When AlZn3Zr2 (space group P6_3/mmc, no. 194) is calculated with DFT-r2SCAN, the minimum Zn–Zn interatomic distance is 2.52 Å, the distance between the nearest zinc and aluminum atoms is 2.63 Å and the distance between the nearest zirconium and zinc atoms is 3.04 Å.

We ran DFT-r2SCAN on TiGaSr2O6 (space group Fm-3m, no. 225) and found that its distance between the nearest titanium and oxygen atoms is 1.94 Å, its distance between the nearest gallium and oxygen atoms is 1.96 Å and its distance between the nearest strontium and oxygen atoms is 2.76 Å.

We ran DFT-r2SCAN on Zr2CuGe (space group P21/m) and found that its distance between the nearest copper and germanium atoms is 2.44 Å and its distance between the nearest zirconium and copper atoms is 2.74 Å.

We ran r2SCAN+rVV10 on ZnYKBr6 (space group P-31c, no. 163) and found that its distance between the nearest zinc and bromine atoms is 2.63 Å, its distance between the nearest yttrium and bromine atoms is 2.79 Å and its distance between the nearest potassium and bromine atoms is 3.22 Å.

When Zn2Cu4Ge (space group Cmmm, no. 65) is calculated with DFT-r2SCAN, the minimum Cu–Cu interatomic distance is 2.50 Å, the distance between the nearest copper and germanium atoms is 2.51 Å and the distance between the nearest copper and zinc atoms is 2.52 Å.

When Rb2PbHf3O8 (space group R3m) is calculated with DFT-r2SCAN, the distance between the nearest hafnium and oxygen atoms is 2.02 Å, the distance between the nearest lead and oxygen atoms is 2.22 Å and the distance between the nearest rubidium and oxygen atoms is 2.68 Å.

We ran DFT-r2SCAN on Y2Pd5Au (space group I4/mmm) and found that its distance between the nearest palladium and gold atoms is 2.90 Å, its minimum Pd–Pd interatomic distance is 2.90 Å and its distance between the nearest yttrium and palladium atoms is 2.90 Å.

When YSc4Ir5 (space group P4/mmm) is calculated with DFT-r2SCAN, the distance between the nearest scandium and iridium atoms is 2.76 Å and the distance between the nearest yttrium and iridium atoms is 2.96 Å.

When Pt3RhNb4 (space group P4/mmm, no. 123) is calculated with DFT-r2SCAN, the distance between the nearest niobium and rhodium atoms is 2.78 Å, the minimum Nb–Nb interatomic distance is 2.81 Å and the minimum Pt–Pt interatomic distance is 2.81 Å.

We ran DFT-r2SCAN on Nb2Eu2O7 (space group C2/m, no. 12) and found that its distance between the nearest niobium and oxygen atoms is 1.85 Å and its distance between the nearest europium and oxygen atoms is 2.38 Å.

When ZnRuMn2N (space group P4/mmm, no. 123) is calculated with DFT-r2SCAN, the distance between the nearest manganese and nitrogen atoms is 1.95 Å, the distance between the nearest ruthenium and nitrogen atoms is 2.02 Å and the distance between the nearest ruthenium and zinc atoms is 2.75 Å.

We ran DFT-r2SCAN on NiPd5Zn4 (space group P4/mmm) and found that its distance between the nearest nickel and palladium atoms is 2.58 Å and its distance between the nearest palladium and zinc atoms is 2.60 Å.

We ran DFT-r2SCAN on AlPbTeO6 (space group P-31c, no. 163) and found that its distance between the nearest aluminum and oxygen atoms is 1.91 Å, its distance between the nearest tellurium and oxygen atoms is 1.93 Å and its distance between the nearest lead and oxygen atoms is 2.38 Å.

When PuNa2Cl5 (space group Cmcm, no. 63) is calculated with r2SCAN+U, the distance between the nearest plutonium and chlorine atoms is 2.66 Å and the distance between the nearest sodium and chlorine atoms is 2.75 Å.

When PuPtCdO6 (space group P-31c, no. 163) is calculated with DFT-r2SCAN, the distance between the nearest platinum and oxygen atoms is 2.01 Å, the distance between the nearest plutonium and oxygen atoms is 2.08 Å and the distance between the nearest cadmium and oxygen atoms is 2.29 Å.

We ran DFT-r2SCAN on PdIrHfSc (space group F-43m, no. 216) and found that its distance between the nearest hafnium and iridium atoms is 2.83 Å, its distance between the nearest scandium and iridium atoms is 2.83 Å and its distance between the nearest scandium and palladium atoms is 2.83 Å.